DFT results

- SrAg11Zn (C2/m): r2SCAN unit cell volume (26 atoms) 493.7 Å³